DFT results

CaCu4As2 (R-3m), holes by HSE06 with spin–orbit coupling => Seebeck coefficient at 600 K (doping 1e+18 per cm³) -21 μV/K, Seebeck coefficient at 600 K (doping 1e+19 per cm³) -21 μV/K, Seebeck coefficient at 600 K (doping 1e+20 per cm³) -21 μV/K, Seebeck coefficient at 600 K (doping 1e+21 per cm³) -19 μV/K
cubic thallium chloroplatinate (Tl2PtCl6) (Fm-3m), free holes by r2SCAN with spin–orbit coupling => highest power factor over relaxation time (300 K) 29 ×10¹⁰ W/(m K² s), highest power factor over relaxation time (600 K) 41 ×10¹⁰ W/(m K² s), highest power factor over relaxation time (900 K) 48 ×10¹⁰ W/(m K² s)
orthorhombic SnSTe (I212121), uniaxially strained by -2% along [100] by PBEsol+D3 (remark: doubtful: it relaxed to a cell whose proportions differ from the given one's by over 8%) => energy relative to the unstrained cell 1.110 meV/atom, uniaxial stress, positive in tension -0.563 GPa
hexagonal SmCdTl (P63/mmc) by r2SCAN meta-GGA => volume 26.0 Å³ per atom
tetragonal KGdTe4 (P4/nbm), absolute temperature 300 K by r2SCAN+rVV10 => median free path (heat carriers) 19 nm, median speed (heat carriers) 1.7 km/s, median lifetime (heat carriers) 10 ps
non-crystalline IZO (In:Zn = 66:34) by r2SCAN meta-GGA (remark: a learned potential made the glass) => static dielectric constant 15.5
monoclinic lanthanum dititanate (La2Ti2O7) (P21), absolute temperature 300 K by r2SCAN meta-GGA => frequency below which heat is carried in 100 nm grains (50%) 70 cm-1, frequency below which heat is carried in 100 nm grains (90%) 302 cm-1
orthorhombic Hf2NbRh6Zn3 (Immm) by HSEsol => volume 14.5 Å³ per atom
rhombohedral NiPdF6 (R-3) by r2SCAN+U => rms displacement along one axis at 0 K (Ni) 0.040 Å, rms displacement along one axis at 0 K (Pd) 0.032 Å, rms displacement along one axis at 0 K (F) 0.060 Å
triclinic C9H10N4O2 (P-1) by r2SCAN+rVV10 => mean Bader basin volume (C) 8.8 Å³, mean Bader basin volume (H) 6.0 Å³, mean Bader basin volume (O) 16.6 Å³, mean Bader basin volume (N) 13.8 Å³
triclinic AgMn(IO3)4 (P-1) by r2SCAN+rVV10 => electron mass (at 21° from the normal to the ab plane) 30 m_e
LaAu6Ga4 (P-6m2) by r2SCAN meta-GGA => interband ε2 (3 eV) 12, interband ε2 (5 eV) 5.7